Calculated properties

compound; space group; case; method; result; experimental value
hexagonal AgZn3Al3; P63/m, No. 176; -; DFT (r2SCAN); "nearest-neighbour spacing d(Zn–Zn) 2.72 Å; shortest Ag–Al bond length 2.74 Å"; -
LaTaPt2Sn2; Pmn21; -; r2SCAN + spin-orbit coupling; "valence-band spin splitting Δv 130 meV; spin splitting of the conduction band 54 meV; spin-splitting parameter α of the conduction band 0.45 eV Å"; -
rhombohedral LaAu9In2; R-3m, No. 166; -; DFT (r2SCAN); "CIELAB lightness L* 81; a* 2; CIELAB b* 0.00; colour coordinate C* (CIELAB) 2"; -
orthorhombic K2NaAlBi2; Ibam, No. 72; -; r2SCAN shifted to the HSE06 gap + spin-orbit coupling; "refractive index na at 589 nm 3.14; refractive index at 589 nm for light polarized along b 3.26; refractive index for 589 nm light polarised parallel to the c-axis 3.77"; -
triclinic Si6CSn4Ge; P1, No. 1; Sb atom occupying a Sn lattice site (site 2 of 4), 1 in 12; r2SCAN+D3(BJ)-ATM; density of states within about 0.4 eV of the Fermi energy 0.160 states/eV per atom; -
monoclinic Na2Li2TiO4; C2/m, No. 12; -; MACE-MPA-0 (machine-learned potential); lowest zone-center optical phonon frequency (negative if imaginary) -192.3 1/cm; -
trigonal Al3B3N3SbP2; P31m, No. 157; -; DD-r2SCANH; calculated band gap 1.46 eV; -
orthorhombic Sr3Ni4P4; Immm, No. 71; -; DFT (r2SCAN); "small-sphere absorption in water over the 400–700 nm range 25 μm²/μm³; small-sphere absorption in water over the 700–1350 nm range 8.0 μm²/μm³"; -
wurtzite ZnO; P63mc; N on O's site; DFT (r2SCAN); acceptor ionization energy (0/−1) 0.65 eV; ZnO (P63mc): defect level above the valence band = 180 meV (for N, acceptor, photoluminescence)
orthorhombic CuInZrTe2S; Cmcm, No. 63; -; DFT (r2SCAN); "E_hull 96 meV/atom; cohesive energy per atom 4.03 eV/atom; ρ 6.16 g/cm3; formation energy per atom including spin-orbit coupling -0.781 eV/atom"; -
orthorhombic BaSrGe3; Cmcm, No. 63; -; DFT (r2SCAN); "nearest-neighbour spacing d(Ge–Ge) 2.53 Å; shortest Sr–Ge bond length 3.28 Å; shortest Ba–Ge bond length 3.51 Å"; -
BeAl2SiN4; I-42m; -; DFT (r2SCAN); formation energy from the elements -1.47 eV/atom; -